{"formula": "C24H16CuF6O4", "sg": "No. 2", "xc": "r²SCAN+rVV10", "EFG tensor eigenvalue Vzz for Cu [×10²¹ V/m²]": 4.55, "electric field gradient asymmetry η at the copper nucleus": 0.78, "Cu quadrupolar coupling constant CQ (absolute value) [MHz]": 24.2, "maximum copper nuclear quadrupole resonance (NQR) frequency [MHz]": 13.3}
{"formula": "Ba2 In3 Zn5", "sg": "No. 115", "xc": "r2SCAN", "EFG tensor eigenvalue Vzz for Ba [×10²¹ V/m²]": 1.68, "electric field gradient asymmetry η at the barium nucleus": 0.92, "Ba quadrupolar coupling constant CQ (absolute value) [MHz]": 9.61, "maximum barium nuclear quadrupole resonance (NQR) frequency [MHz]": 5.44}
{"formula": "Fr1 Pd1 Te1", "sg": "No. 12", "xc": "r²SCAN+rVV10", "EFG tensor eigenvalue Vzz for Te [×10²¹ V/m²]": -35.9, "electric field gradient asymmetry η at the tellurium nucleus": 0.13}
{"formula": "B2 Sn1 Ta5", "sg": "No. 140", "xc": "r2SCAN", "EFG tensor eigenvalue Vzz for Sn [×10²¹ V/m²]": 5.90, "electric field gradient asymmetry η at the tin nucleus": 0.00, "EFG tensor eigenvalue Vzz for B [×10²¹ V/m²]": 0.76, "electric field gradient asymmetry η at the boron nucleus": 0.10, "B quadrupolar coupling constant CQ (absolute value) [MHz]": 0.746, "maximum boron nuclear quadrupole resonance (NQR) frequency [MHz]": 0.374}
{"formula": "Ca1 La2 Pd1", "sg": "No. 63", "xc": "r2SCAN", "EFG tensor eigenvalue Vzz for Ca [×10²¹ V/m²]": 1.87, "electric field gradient asymmetry η at the calcium nucleus": 0.06, "Ca quadrupolar coupling constant CQ (absolute value) [MHz]": 1.85, "maximum calcium nuclear quadrupole resonance (NQR) frequency [MHz]": 0.396, "EFG tensor eigenvalue Vzz for La [×10²¹ V/m²]": 6.98, "electric field gradient asymmetry η at the lanthanum nucleus": 0.89}
{"formula": "Ag2 Se4 V1", "sg": "No. 111", "xc": "r²SCAN+rVV10", "EFG tensor eigenvalue Vzz for Ag [×10²¹ V/m²]": -5.26, "electric field gradient asymmetry η at the silver nucleus": 0.14, "EFG tensor eigenvalue Vzz for V [×10²¹ V/m²]": -3.65, "electric field gradient asymmetry η at the vanadium nucleus": 0.00, "V quadrupolar coupling constant CQ (absolute value) [MHz]": 4.59, "maximum vanadium nuclear quadrupole resonance (NQR) frequency [MHz]": 0.984}
{"formula": "K3NaCe2S6", "sg": "C2/m", "xc": "r²SCAN+rVV10", "EFG tensor eigenvalue Vzz for Na [×10²¹ V/m²]": 0.39, "electric field gradient asymmetry η at the sodium nucleus": 0.24, "Na quadrupolar coupling constant CQ (absolute value) [MHz]": 0.986, "maximum sodium nuclear quadrupole resonance (NQR) frequency [MHz]": 0.498, "EFG tensor eigenvalue Vzz for Ce [×10²¹ V/m²]": 4.87, "electric field gradient asymmetry η at the cerium nucleus": 0.11}
{"formula": "LiBaAlBi2", "sg": "I-4m2", "xc": "r²SCAN+rVV10", "EFG tensor eigenvalue Vzz for Bi [×10²¹ V/m²]": -49.3, "electric field gradient asymmetry η at the bismuth nucleus": 0.29, "Bi quadrupolar coupling constant CQ (absolute value) [MHz]": 503, "maximum bismuth nuclear quadrupole resonance (NQR) frequency [MHz]": 83.3}
{"formula": "Tc1 Tl1 Zr2", "sg": "No. 123", "xc": "r2SCAN", "EFG tensor eigenvalue Vzz for Zr [×10²¹ V/m²]": 1.73, "electric field gradient asymmetry η at the zirconium nucleus": 0.00, "Zr quadrupolar coupling constant CQ (absolute value) [MHz]": 7.37, "maximum zirconium nuclear quadrupole resonance (NQR) frequency [MHz]": 2.21, "EFG tensor eigenvalue Vzz for Tc [×10²¹ V/m²]": 9.24, "electric field gradient asymmetry η at the technetium nucleus": 0.00}
{"formula": "Al1 Ir2 La1 Y1", "sg": "No. 44", "xc": "r2SCAN", "EFG tensor eigenvalue Vzz for La [×10²¹ V/m²]": -8.37, "electric field gradient asymmetry η at the lanthanum nucleus": 0.73, "La quadrupolar coupling constant CQ (absolute value) [MHz]": 41.7, "maximum lanthanum nuclear quadrupole resonance (NQR) frequency [MHz]": 8.43, "EFG tensor eigenvalue Vzz for Y [×10²¹ V/m²]": -6.61, "electric field gradient asymmetry η at the yttrium nucleus": 0.49}
{"formula": "Ga1 Li1 O4 V1", "sg": "No. 12", "xc": "r²SCAN+U", "EFG tensor eigenvalue Vzz for Li [×10²¹ V/m²]": -0.024, "electric field gradient asymmetry η at the lithium nucleus": 0.42, "Li quadrupolar coupling constant CQ (absolute value) [MHz]": 0.023, "maximum lithium nuclear quadrupole resonance (NQR) frequency [MHz]": 0.012, "EFG tensor eigenvalue Vzz for Ga [×10²¹ V/m²]": -4.99, "electric field gradient asymmetry η at the gallium nucleus": 0.41}
{"formula": "F4 Pd1 Sr1", "sg": "No. 140", "xc": "r2SCAN", "EFG tensor eigenvalue Vzz for Sr [×10²¹ V/m²]": 5.12, "electric field gradient asymmetry η at the strontium nucleus": 0.00, "Sr quadrupolar coupling constant CQ (absolute value) [MHz]": 37.8, "maximum strontium nuclear quadrupole resonance (NQR) frequency [MHz]": 6.30, "EFG tensor eigenvalue Vzz for F [×10²¹ V/m²]": 13.1, "electric field gradient asymmetry η at the fluorine nucleus": 0.24}
{"formula": "Cr1 Nb1 Si1", "sg": "No. 62", "xc": "r2SCAN", "EFG tensor eigenvalue Vzz for Nb [×10²¹ V/m²]": 3.48, "electric field gradient asymmetry η at the niobium nucleus": 0.33, "Nb quadrupolar coupling constant CQ (absolute value) [MHz]": 26.9, "maximum niobium nuclear quadrupole resonance (NQR) frequency [MHz]": 4.45, "EFG tensor eigenvalue Vzz for Cr [×10²¹ V/m²]": 2.19, "electric field gradient asymmetry η at the chromium nucleus": 0.48}
{"formula": "MnCoRh2", "sg": "P4/mmm", "xc": "r2SCAN", "EFG tensor eigenvalue Vzz for Mn [×10²¹ V/m²]": 0.23, "electric field gradient asymmetry η at the manganese nucleus": 0.00, "Mn quadrupolar coupling constant CQ (absolute value) [MHz]": 1.82, "maximum manganese nuclear quadrupole resonance (NQR) frequency [MHz]": 0.545, "EFG tensor eigenvalue Vzz for Co [×10²¹ V/m²]": 1.44, "electric field gradient asymmetry η at the cobalt nucleus": 0.00}
{"formula": "Ag1 Al1 Y1", "sg": "No. 12", "xc": "r2SCAN", "EFG tensor eigenvalue Vzz for Y [×10²¹ V/m²]": 2.61, "electric field gradient asymmetry η at the yttrium nucleus": 0.83, "EFG tensor eigenvalue Vzz for Ag [×10²¹ V/m²]": 5.82, "electric field gradient asymmetry η at the silver nucleus": 0.15, "EFG tensor eigenvalue Vzz for Al [×10²¹ V/m²]": 1.86, "electric field gradient asymmetry η at the aluminum nucleus": 0.00}
{"formula": "I7 In3 S1", "sg": "No. 156", "xc": "r²SCAN+rVV10", "EFG tensor eigenvalue Vzz for In [×10²¹ V/m²]": -3.02, "electric field gradient asymmetry η at the indium nucleus": 0.12, "In quadrupolar coupling constant CQ (absolute value) [MHz]": 56.4, "maximum indium nuclear quadrupole resonance (NQR) frequency [MHz]": 9.38, "EFG tensor eigenvalue Vzz for S [×10²¹ V/m²]": -6.81, "electric field gradient asymmetry η at the sulfur nucleus": 0.00}
{"formula": "Lu1 Mn1 Rb1 Se3", "sg": "No. 63", "xc": "r²SCAN+rVV10", "EFG tensor eigenvalue Vzz for Rb [×10²¹ V/m²]": 2.01, "electric field gradient asymmetry η at the rubidium nucleus": 0.26, "Rb quadrupolar coupling constant CQ (absolute value) [MHz]": 6.49, "maximum rubidium nuclear quadrupole resonance (NQR) frequency [MHz]": 3.28, "EFG tensor eigenvalue Vzz for Lu [×10²¹ V/m²]": 8.70, "electric field gradient asymmetry η at the lutetium nucleus": 0.32}
{"formula": "O9 Rb2 Si3 Sn1", "sg": "No. 176", "xc": "r2SCAN", "EFG tensor eigenvalue Vzz for Rb [×10²¹ V/m²]": 6.98, "electric field gradient asymmetry η at the rubidium nucleus": 0.00, "Rb quadrupolar coupling constant CQ (absolute value) [MHz]": 22.5, "maximum rubidium nuclear quadrupole resonance (NQR) frequency [MHz]": 11.3, "EFG tensor eigenvalue Vzz for Sn [×10²¹ V/m²]": -2.22, "electric field gradient asymmetry η at the tin nucleus": 0.00}
{"formula": "Cu2 P1 Se3", "sg": "No. 44", "xc": "r2SCAN", "EFG tensor eigenvalue Vzz for Cu [×10²¹ V/m²]": -0.93, "electric field gradient asymmetry η at the copper nucleus": 0.17, "Cu quadrupolar coupling constant CQ (absolute value) [MHz]": 4.93, "maximum copper nuclear quadrupole resonance (NQR) frequency [MHz]": 2.48, "EFG tensor eigenvalue Vzz for P [×10²¹ V/m²]": -4.30, "electric field gradient asymmetry η at the phosphorus nucleus": 0.38}
{"formula": "Ag1 O8 Te1 Zr2", "sg": "No. 12", "xc": "r2SCAN", "EFG tensor eigenvalue Vzz for Ag [×10²¹ V/m²]": -10.2, "electric field gradient asymmetry η at the silver nucleus": 0.67, "EFG tensor eigenvalue Vzz for Zr [×10²¹ V/m²]": 8.36, "electric field gradient asymmetry η at the zirconium nucleus": 0.33, "Zr quadrupolar coupling constant CQ (absolute value) [MHz]": 35.6, "maximum zirconium nuclear quadrupole resonance (NQR) frequency [MHz]": 10.5}
{"formula": "Ag5 Ca2 Zn4", "sg": "No. 69", "xc": "r2SCAN", "EFG tensor eigenvalue Vzz for Ca [×10²¹ V/m²]": 1.94, "electric field gradient asymmetry η at the calcium nucleus": 0.17, "Ca quadrupolar coupling constant CQ (absolute value) [MHz]": 1.91, "maximum calcium nuclear quadrupole resonance (NQR) frequency [MHz]": 0.408, "EFG tensor eigenvalue Vzz for Zn [×10²¹ V/m²]": -4.22, "electric field gradient asymmetry η at the zinc nucleus": 0.27}
{"formula": "Fr2 Hf1 Li2 Po4", "sg": "No. 21", "xc": "r²SCAN+rVV10", "EFG tensor eigenvalue Vzz for Po [×10²¹ V/m²]": 7.74, "electric field gradient asymmetry η at the polonium nucleus": 0.55}
{"formula": "Am1 Cl6 Cs2", "sg": "No. 139", "xc": "r²SCAN+rVV10", "EFG tensor eigenvalue Vzz for Cs [×10²¹ V/m²]": 0.65, "electric field gradient asymmetry η at the cesium nucleus": 0.00, "Cs quadrupolar coupling constant CQ (absolute value) [MHz]": 0.054, "maximum cesium nuclear quadrupole resonance (NQR) frequency [MHz]": 0.012}
{"formula": "La5 O1 P4", "sg": "No. 79", "xc": "r²SCAN+rVV10", "EFG tensor eigenvalue Vzz for P [×10²¹ V/m²]": -0.46, "electric field gradient asymmetry η at the phosphorus nucleus": 0.98, "EFG tensor eigenvalue Vzz for O [×10²¹ V/m²]": -1.86, "electric field gradient asymmetry η at the oxygen nucleus": 0.00, "O quadrupolar coupling constant CQ (absolute value) [MHz]": 1.15, "maximum oxygen nuclear quadrupole resonance (NQR) frequency [MHz]": 0.345}
{"formula": "As3 Sr3 Zn1", "sg": "No. 64", "xc": "r²SCAN+rVV10", "EFG tensor eigenvalue Vzz for Zn [×10²¹ V/m²]": -0.88, "electric field gradient asymmetry η at the zinc nucleus": 0.53, "Zn quadrupolar coupling constant CQ (absolute value) [MHz]": 2.60, "maximum zinc nuclear quadrupole resonance (NQR) frequency [MHz]": 0.744}
{"formula": "Ba1 Na1 Sb1 Se3", "sg": "No. 14", "xc": "r²SCAN+rVV10", "EFG tensor eigenvalue Vzz for Na [×10²¹ V/m²]": -1.04, "electric field gradient asymmetry η at the sodium nucleus": 0.76, "Na quadrupolar coupling constant CQ (absolute value) [MHz]": 2.61, "maximum sodium nuclear quadrupole resonance (NQR) frequency [MHz]": 1.42, "EFG tensor eigenvalue Vzz for Ba [×10²¹ V/m²]": -2.42, "electric field gradient asymmetry η at the barium nucleus": 0.45}
{"formula": "Ag2 Au1 Ge1", "sg": "No. 15", "xc": "r2SCAN", "EFG tensor eigenvalue Vzz for Ag [×10²¹ V/m²]": 2.09, "electric field gradient asymmetry η at the silver nucleus": 0.79, "EFG tensor eigenvalue Vzz for Ge [×10²¹ V/m²]": 12.2, "electric field gradient asymmetry η at the germanium nucleus": 0.67, "Ge quadrupolar coupling constant CQ (absolute value) [MHz]": 58.0, "maximum germanium nuclear quadrupole resonance (NQR) frequency [MHz]": 9.30}
{"formula": "Ba5 F2 N4 Ta1", "sg": "No. 38", "xc": "r2SCAN", "EFG tensor eigenvalue Vzz for Ta [×10²¹ V/m²]": 0.59, "electric field gradient asymmetry η at the tantalum nucleus": 0.82, "Ta quadrupolar coupling constant CQ (absolute value) [MHz]": 45.0, "maximum tantalum nuclear quadrupole resonance (NQR) frequency [MHz]": 8.95, "EFG tensor eigenvalue Vzz for F [×10²¹ V/m²]": -1.55, "electric field gradient asymmetry η at the fluorine nucleus": 0.38}
{"formula": "Bi1 Mg1 O6 Sr2", "sg": "No. 14", "xc": "r2SCAN", "EFG tensor eigenvalue Vzz for Sr [×10²¹ V/m²]": -4.09, "electric field gradient asymmetry η at the strontium nucleus": 0.45, "Sr quadrupolar coupling constant CQ (absolute value) [MHz]": 30.2, "maximum strontium nuclear quadrupole resonance (NQR) frequency [MHz]": 4.95, "EFG tensor eigenvalue Vzz for Bi [×10²¹ V/m²]": 2.78, "electric field gradient asymmetry η at the bismuth nucleus": 0.19}
{"formula": "Al1 Pd4 Y1 Zn2", "sg": "No. 166", "xc": "r2SCAN", "EFG tensor eigenvalue Vzz for Al [×10²¹ V/m²]": -1.36, "electric field gradient asymmetry η at the aluminum nucleus": 0.00, "Al quadrupolar coupling constant CQ (absolute value) [MHz]": 4.84, "maximum aluminum nuclear quadrupole resonance (NQR) frequency [MHz]": 1.45}
{"formula": "Ba1 In2 Pt1", "sg": "No. 63", "xc": "r2SCAN", "EFG tensor eigenvalue Vzz for Ba [×10²¹ V/m²]": 11.6, "electric field gradient asymmetry η at the barium nucleus": 0.73, "Ba quadrupolar coupling constant CQ (absolute value) [MHz]": 66.2, "maximum barium nuclear quadrupole resonance (NQR) frequency [MHz]": 35.9, "EFG tensor eigenvalue Vzz for In [×10²¹ V/m²]": 9.12, "electric field gradient asymmetry η at the indium nucleus": 0.14}
{"formula": "CaFe2O4-type BaLa2O4", "xc": "r2SCAN", "EFG tensor eigenvalue Vzz for Ba [×10²¹ V/m²]": 5.46, "electric field gradient asymmetry η at the barium nucleus": 0.37, "Ba quadrupolar coupling constant CQ (absolute value) [MHz]": 31.1, "maximum barium nuclear quadrupole resonance (NQR) frequency [MHz]": 15.9}